crystal  space group  theory  result
langbeinite-type W3Mg2Cs2O12  -  r2SCAN  unit cell volume (76 atoms) 1300 Å³; volume per atom 17.11 Å³
Heusler MnCo2Si  Fm-3m  PBEsol  unit cell volume 171.8 Å³; number of atoms in the cell 16; volume per atom 10.74 Å³
tetragonal AmFeCuBaO5  P4mm, tetragonal  r²SCAN+U  unit cell volume 118.7 Å³; number of atoms in the cell 9
trigonal Hf3S3Te2Se  P31m, trigonal  PBE+D3(BJ)  unit cell volume (Z = 1) 221.4 Å³
tetragonal ZrYSb  I4/mmm, tetragonal  PBEsol  unit cell volume (Z = 4) 292.3 Å³
cubic PtTi3N  Pm-3m, cubic  r2SCAN  unit cell volume (Z = 1) 67.90 Å³; volume per atom 13.58 Å³
NaLaZr2O6  Imm2  MACE-MPA-0 (machine-learned potential)  unit cell volume (20 atoms) 278.4 Å³; volume per atom 13.92 Å³
Cs2KAg3O6  C2/m  MACE-MPA-0 (machine-learned potential)  unit cell volume 981.7 Å³; number of formula units Z 4
orthorhombic V2TiB4  Immm, orthorhombic  PBEsol  unit cell volume (14 atoms) 121.0 Å³; volume per atom 8.640 Å³
tetragonal Ti2Ba3Se6  I4/mmm, tetragonal  MACE-MPA-0 (machine-learned potential)  unit cell volume (22 atoms) 655.3 Å³; volume per atom 29.79 Å³
InB2N2P  Cm  PET-OMAD-S (machine-learned potential)  unit cell volume (24 atoms) 359.3 Å³
orthorhombic SnZn2Mg2SiO8  Imm2, orthorhombic  r²SCAN+D3(BJ)-ATM  unit cell volume 292.2 Å³; number of formula units Z 2
tetragonal Pd4TiGe3  I4/mmm, tetragonal  BEEF-vdW  unit cell volume (16 atoms) 257.4 Å³
monoclinic PdNbTe4  Cm, monoclinic  rev-vdW-DF2  unit cell volume 310.1 Å³; number of atoms in the cell 12
orthorhombic HgZn2SSe2  Cmc21, orthorhombic  r2SCAN  unit cell volume 568.0 Å³; number of atoms in the cell 24
tetragonal AgCs2GeBr5Cl  I4mm, tetragonal  PBEsol  unit cell volume (Z = 2) 605.2 Å³
monoclinic Al4Cu2MoNb  C2, monoclinic  r2SCAN  unit cell volume (48 atoms) 699.6 Å³
SrYPd2Bi3  Cmcm  r2SCAN  unit cell volume 786.2 Å³; number of formula units Z 4
rhombohedral In4BP5  R3m, rhombohedral  r2SCAN  unit cell volume (hexagonal axes) 691.3 Å³; number of formula units Z 3
trigonal calcium iodide  P-3m1, trigonal  vdW-DF3-opt2  unit cell volume 117.8 Å³; number of atoms in the cell 3
monoclinic Zn2CdTe3  Cc, monoclinic  HSEsol  unit cell volume (Z = 4) 715.4 Å³
W2NbMo5  C2/m  OFR2  unit cell volume (Z = 2) 252.1 Å³
tetragonal RuAgF6  P42/mcm, tetragonal  r²SCAN+rVV10  unit cell volume (16 atoms) 214.7 Å³
trigonal OsThI  P-3m1, trigonal  r2SCAN  unit cell volume (Z = 2) 194.1 Å³; volume per atom 32.35 Å³